r2SCAN meta-GGA predicts that Cr3Rh13 (space group Amm2) has an avg. Bader charge (Cr) of 0.95 e and an avg. Bader charge (Rh) of -0.22 e.
r2SCAN meta-GGA predicts that Ba2AgZn3In4 (space group P-4m2) has an avg. Bader charge (Ba) of 1.24 e, an avg. Bader charge (Ag) of -0.56 e, an avg. Bader charge (Zn) of -0.34 e and an avg. Bader charge (In) of -0.23 e.
r2SCAN+rVV10 gives CrV2Te6 (space group C2/m) an avg. Bader charge (Cr) of 0.93 e, an avg. Bader charge (V) of 1.14 e and an avg. Bader charge (Te) of -0.53 e.
r2SCAN meta-GGA gives barium tungstate (space group Cmcm) an avg. Bader charge (Ba) of 1.66 e, an avg. Bader charge (W) of 3.11 e and an avg. Bader charge (O) of -1.19 e.
r2SCAN+rVV10 predicts that Ba6Te3SCl2 (space group C2/m) has an avg. Bader charge (Ba) of 1.32 e, an avg. Bader charge (Te) of -1.49 e, an avg. Bader charge (S) of -1.57 e and an avg. Bader charge (Cl) of -0.94 e.
r2SCAN+rVV10 predicts that Rb2Y2HfS6 (space group C2/m) has an avg. Bader charge (Rb) of 0.82 e, an avg. Bader charge (Y) of 2.03 e, an avg. Bader charge (Hf) of 2.29 e and an avg. Bader charge (S) of -1.33 e.
r2SCAN meta-GGA predicts that Sc4S (space group R-3m) has an avg. Bader charge (Sc) of 0.41 e and an avg. Bader charge (S) of -1.66 e.
r2SCAN meta-GGA predicts that In7GeIrO8 (space group F-43m) has an avg. Bader charge (In) of 1.35 e, an avg. Bader charge (Ge) of 2.42 e, an avg. Bader charge (Ir) of -1.41 e and an avg. Bader charge (O) of -1.31 e.
r2SCAN meta-GGA predicts that CeCo4B4-type DyRh4B4 has an avg. Bader charge (Dy) of 1.76 e, an avg. Bader charge (Rh) of -0.33 e and an avg. Bader charge (B) of -0.11 e.
r2SCAN meta-GGA predicts that RbCeRuH6 (space group F-43m) has an avg. Bader charge (Rb) of 0.73 e, an avg. Bader charge (Ce) of 1.93 e, an avg. Bader charge (Ru) of 0.16 e and an avg. Bader charge (H) of -0.47 e.
r2SCAN meta-GGA predicts that ZrCo2SiC (space group Cmcm) has an avg. Bader charge (Zr) of 1.86 e, an avg. Bader charge (Co) of -0.25 e, an avg. Bader charge (Si) of 0.11 e and an avg. Bader charge (C) of -1.47 e.
r2SCAN meta-GGA predicts that KAc2(IO6)(O2) (space group P2/m) has an avg. Bader charge (K) of 0.87 e, an avg. Bader charge (Ac) of 2.34 e, an avg. Bader charge (I) of 3.59 e and an avg. Bader charge (O) of -1.14 e.
r2SCAN+U predicts that K3ZnFe2F9 (space group C2) has an avg. Bader charge (K) of 0.90 e, an avg. Bader charge (Zn) of 1.52 e, an avg. Bader charge (Fe) of 1.59 e and an avg. Bader charge (F) of -0.82 e.
r2SCAN meta-GGA gives CoNi5 (space group Cmmm) an avg. Bader charge (Co) of 0.22 e and an avg. Bader charge (Ni) of -0.04 e.
r2SCAN meta-GGA predicts that Hf4CuGaC2 (space group P-6m2) has an avg. Bader charge (Hf) of 1.69 e, an avg. Bader charge (Cu) of -1.23 e, an avg. Bader charge (Ga) of -1.10 e and an avg. Bader charge (C) of -2.21 e.
r2SCAN meta-GGA predicts that SrLa2F8 (space group Cm) has an avg. Bader charge (Sr) of 1.75 e, an avg. Bader charge (La) of 2.37 e and an avg. Bader charge (F) of -0.81 e.
r2SCAN+U predicts that Sr3LaMn4O10 (space group Pm) has an avg. Bader charge (Sr) of 1.60 e, an avg. Bader charge (La) of 2.13 e, an avg. Bader charge (Mn) of 1.64 e and an avg. Bader charge (O) of -1.35 e.
r2SCAN+rVV10 predicts that ordered W0.75Mo0.25Se0.5S1.5 (space group P3m1) has an avg. Bader charge (W) of 1.35 e, an avg. Bader charge (Mo) of 1.32 e, an avg. Bader charge (Se) of -0.56 e and an avg. Bader charge (S) of -0.71 e.
r2SCAN meta-GGA gives V6MnNi (space group Pm-3) an avg. Bader charge (V) of 0.45 e, an avg. Bader charge (Mn) of -1.19 e and an avg. Bader charge (Ni) of -1.52 e.
r2SCAN+U predicts that Eu2UF8 (space group I4/mmm) has an avg. Bader charge (Eu) of 1.94 e, an avg. Bader charge (U) of 2.58 e and an avg. Bader charge (F) of -0.81 e.
r2SCAN+rVV10 gives Tl2Ca3Br8 (space group C2/m) an avg. Bader charge (Tl) of 0.72 e, an avg. Bader charge (Ca) of 1.56 e and an avg. Bader charge (Br) of -0.77 e.
r2SCAN+rVV10 gives zinc perrhenate (space group P-3m1) an avg. Bader charge (Zn) of 1.54 e, an avg. Bader charge (Re) of 2.98 e and an avg. Bader charge (O) of -0.94 e.
r2SCAN+rVV10 predicts that ordered BaIrGe0.5Si0.5 (space group P4mm) has an avg. Bader charge (Ba) of 1.00 e, an avg. Bader charge (Ir) of -1.18 e, an avg. Bader charge (Ge) of -0.21 e and an avg. Bader charge (Si) of 0.59 e.
r2SCAN+U predicts that RbPuF4 (space group Pnma) has an avg. Bader charge (Rb) of 0.90 e, an avg. Bader charge (Pu) of 2.35 e and an avg. Bader charge (F) of -0.81 e.